According to PBE+U, CoO4Sm2 (#64) has a cell volume (28 atoms) of 368.8 Å³. According to r2SCAN+rVV10, Cs2USb2S6 (C2/m) has a unit cell volume (Z = 2) of 736.8 Å³. At the DFT (PBEsol) level, HgMoO4 (P2/c) shows a volume of the conventional unit cell (Z = 2) of 155.1 Å³ and a volume per atom of 12.93 Å³. At the SevenNet-0 (machine-learned potential) level, GaAlP2 (R3m) shows a volume of the unit cell (hexagonal axes) of 250.4 Å³, a number of formula units Z of 3 and a volume per atom of 20.86 Å³.